Simulation summary

When the (010) surface of Al3AsTe3 in Cm is calculated with the study of adsorption in HSE06+D4 (starting from r2SCAN+rVV10's structures) (remark: at this coverage), the H adsorption energy (HSE06+D4) is 0.62 eV.